{"compound": "Sn₂GeSi₃As₈", "space_group": "Pm", "method": "PBEsol", "volume of the conventional unit cell [Å³]": 343.7, "number of formula units Z": 1}
{"compound": "Rb₂Ag₂SeTe", "space_group": "P6̄m2", "method": "LDA", "volume of the conventional unit cell (6 atoms) [Å³]": 175.1, "volume per atom [Å³]": 29.18}
{"compound": "Fe₃Pd₂CuSb₃ (iron palladium copper antimonide)", "space_group": "Cm", "method": "r²SCAN", "volume of the conventional unit cell (Z = 2) [Å³]": 336.2}
{"compound": "KPdCrF₆ (potassium palladium chromium fluoride)", "space_group": "Imma", "method": "r2SCAN+U", "volume of the conventional unit cell [Å³]": 555.5, "number of formula units Z": 4}
{"compound": "YbGa2P2", "space_group": "P-3m1", "method": "r²SCAN", "volume of the conventional unit cell [Å³]": 97.38, "number of atoms in the cell": 5}
{"compound": "UAsTe", "space_group": "I4/mmm", "method": "PBEsol", "volume of the conventional unit cell (12 atoms) [Å³]": 282.8, "volume per atom [Å³]": 23.56}
{"compound": "Ru₆Al₅Ge (ruthenium aluminum germanide)", "space_group": "Cmmm", "method": "PBEsol", "volume of the conventional unit cell [Å³]": 317.4, "number of atoms in the cell": 24}
{"compound": "In₂Al₃As₅ (indium aluminum arsenide)", "space_group": "I4̄m2", "method": "r2SCAN+SOC", "volume of the conventional unit cell [Å³]": 498.8, "number of formula units Z": 2}
{"compound": "body-centered cubic K", "method": "r2SCAN+rVV10", "volume of the conventional unit cell (2 atoms) [Å³]": 148.9}
{"compound": "PdNi₃GeSi₃", "space_group": "Pm", "method": "PBE", "volume of the conventional unit cell (Z = 1) [Å³]": 107.5}
{"compound": "Cd₄S₂SeTe", "space_group": "C2", "method": "PBEsol", "volume of the conventional unit cell [Å³]": 890.0, "number of atoms in the cell": 32}
{"compound": "RbNa₂H₃ (rubidium sodium hydride)", "space_group": "Immm", "method": "LDA", "volume of the conventional unit cell [Å³]": 203.4, "number of formula units Z": 2, "volume per atom [Å³]": 16.95}
{"compound": "CuSe", "space_group": "F-43m", "method": "PBEsol", "volume of the conventional unit cell [Å³]": 158.8, "number of atoms in the cell": 8}
{"compound": "Cu₆NAsBi₂", "space_group": "Fm3̄m", "method": "PBEsol", "volume of the conventional unit cell (40 atoms) [Å³]": 644.4}
{"compound": "GaAlTe₂ (gallium aluminum telluride)", "space_group": "I4/mcm", "method": "LDA", "volume of the conventional unit cell (16 atoms) [Å³]": 410.9}
{"compound": "Hf-V-Ru-Ni compound HfVRuNi", "space_group": "P4mm", "method": "r²SCAN", "volume of the conventional unit cell (Z = 1) [Å³]": 58.05}